| Formula | Symmetry | Theory | Remark | Result |
|---|---|---|---|---|
| In3Ru2Gd2 | #62 | PBE+U | another spin order may be lower | magnetic moment 14.3 μB per formula unit |
| CrRh6Al5 | Immm | r2SCAN meta-GGA | - | magnetic moment 0.00 μB per formula unit |
| C18H24CuN12O10V2 | P-1 | r²SCAN+rVV10 | - | net moment per formula unit 1.00 μB |
| Cu2CaS2 | #164 | r²SCAN+rVV10 | - | total magnetic moment 0.00 μB per formula unit |
| AgNiCo8 | #156 | DFT-LDA | another spin order may be lower | magnetic moment 12.92 μB per formula unit |
| MoNbSr2O6 | #87 | r2SCAN meta-GGA | - | net magnetic moment 0.00 μB per formula unit |
| GaCoBaF7 | #5 | r2SCAN meta-GGA | - | magnetic moment 0.00 μB per formula unit |
| CoAuCu3In | P3m1 | r2SCAN meta-GGA | another spin order may be lower | magnetic moment per formula unit 1.89 μB |
| CaCu4As2 | R-3m | rev-vdW-DF2 | - | magnetic moment 0.00 μB per formula unit |
| CoMgF4 | #65 | revTPSS | another spin order may be lower | total magnetic moment per formula unit 3.0 μB |
| Fe2MnTa | #225 | r2SCAN meta-GGA | - | magnetic moment 5.53 μB per formula unit |
| HgZn3MnZr | #160 | MVS | another spin order may be lower | magnetic moment 1.77 μB per formula unit |
| In5Tl4NaSe10 | #166 | r²SCAN+rVV10 | - | magnetic moment per formula unit 0.00 μB |
| FeLa2MgO6 | #12 | MS-B86bl | other calculations of this phase find no net moment | magnetic moment 2.0 μB/formula unit |
| double perovskite IrCeSr2O6 | - | HSE06 hybrid DFT | - | total magnetic moment 1.0 μB/formula unit |
| Re2CsP2 | #139 | r2SCAN meta-GGA | - | total spin moment 0.56 μB/formula unit |
| Pd2Ac | #139 | r2SCAN meta-GGA | - | net moment per formula unit 0.00 μB |
| SnCaSiS4 | #62 | r²SCAN+rVV10 | - | net moment per formula unit 0.00 μB |
| L12 Rh3Ta | - | DFT (PBEsol) | - | magnetic moment 0.00 μB/formula unit |
| C3H7MnNO7 | #19 | r²SCAN+U+rVV10 | - | net moment per formula unit 0.00 μB |
| Re2Ni2BiSbO14 | #143 | r²SCAN+U+rVV10 | - | magnetic moment 0.00 μB per formula unit |
| CoFeRh8 | #65 | OFR2 | another spin order may be lower | magnetic moment 5.25 μB/formula unit |
| Al3Ba | #47 | r2SCAN meta-GGA | - | net magnetisation 0.21 μB per formula unit |
| VPd4Ag | Pmmm | r2SCAN meta-GGA | - | total spin moment 0.00 μB/formula unit |